First-principles data

crystal & space group & functional & result \\
\hline
MgZnTe2 & Pmc21 & r2SCAN+rVV10 & average Bader charge of Mg 1.60 e; average Bader charge of Zn 0.63 e; average Bader charge of Te -1.11 e \\
La$_3$RhGe & Pnma, No. 62 & DFT-r2SCAN & average Bader charge of La 1.19 e; average Bader charge of Rh -1.74 e; average Bader charge of Ge -1.83 e \\
Ba$_2$LaAg$_5$O$_6$ & C2/m, No. 12 & DFT-r2SCAN & average Bader charge of Ag 0.45 e; average Bader charge of Ba 1.54 e; average Bader charge of La 2.02 e; average Bader charge of O -1.23 e \\
CaY$_2$Ag & P4mm, No. 99 & DFT-r2SCAN & average Bader charge of Ca 1.22 e; average Bader charge of Ag -1.76 e \\
NbW$_3$Te$_6$Se$_2$ & Pmm2, No. 25 & r2SCAN+rVV10 & average Bader charge of Nb 1.30 e; average Bader charge of W 0.82 e; average Bader charge of Te -0.39 e; average Bader charge of Se -0.71 e \\
Ta$_4$GeC$_2$Sb & P$\bar{6}$m2, No. 187 & DFT-r2SCAN & average Bader charge of Ta 1.48 e; average Bader charge of Ge -1.03 e; average Bader charge of C -2.01 e; average Bader charge of Sb -0.86 e \\
Ca2Zn7Al & P-4m2 & DFT-r2SCAN & average Bader charge of Ca 1.40 e; average Bader charge of Zn -0.51 e; average Bader charge of Al 0.79 e \\
CrRu$_5$Ga$_4$ & P4/mmm, No. 123 & DFT-r2SCAN & average Bader charge of Cr 0.90 e; average Bader charge of Ru -0.62 e; average Bader charge of Ga 0.54 e \\
L12 LaTl$_3$ & Pm$\bar{3}$m, No. 221 & DFT-r2SCAN & average Bader charge of La 1.36 e; average Bader charge of Tl -0.45 e \\
CoPtSi$_4$ & P4/mmm, No. 123 & DFT-r2SCAN & average Bader charge of Co -1.01 e; average Bader charge of Pt -2.00 e; average Bader charge of Si 0.75 e \\
RbKPbF6 & P-31c & DFT-r2SCAN & average Bader charge of Rb 0.93 e; average Bader charge of K 0.91 e; average Bader charge of Pb 2.49 e; average Bader charge of F -0.72 e \\
PbFCl-type EuBrF & P4/nmm & DFT-r2SCAN & average Bader charge of Eu 1.63 e; average Bader charge of Br -0.78 e; average Bader charge of F -0.85 e \\
Pd$_4$Cu$_3$Zn & I4/mmm, No. 139 & DFT-r2SCAN & average Bader charge of Pd -0.31 e; average Bader charge of Cu 0.24 e; average Bader charge of Zn 0.53 e \\
CaCr2(P2O7)2 & P1 & r2SCAN+U & average Bader charge of Ca 1.67 e; average Bader charge of Cr 1.99 e; average Bader charge of P 3.89 e; average Bader charge of O -1.52 e \\
CaY$_2$ScCo & P4/mmm, No. 123 & DFT-r2SCAN & average Bader charge of Ca 1.05 e; average Bader charge of Y 0.84 e; average Bader charge of Sc 0.76 e; average Bader charge of Co -3.48 e \\
Ba$_2$RhIn & Amm2, No. 38 & DFT-r2SCAN & average Bader charge of Ba 1.09 e; average Bader charge of Rh -1.45 e; average Bader charge of In -0.74 e \\